When Y2RuNi in P4/mmm is calculated with r2SCAN (remark: doubtful), the ⟨v_F⟩ is 4.530 10⁵ m/s.
We ran r2SCAN on Nb₃In in Cmmm (remark: doubtful) and found that its ⟨v_F⟩ is 4.383 10⁵ m/s.